First-principles data

Sr3TiO5 in Pmmn by DFT-r2SCAN → unit cell volume (18 atoms) 265.1 Å³
LiHfIrSi in F-43m by MS2 → unit cell volume (Z = 4) 229.9 Å³, volume per atom 14.37 Å³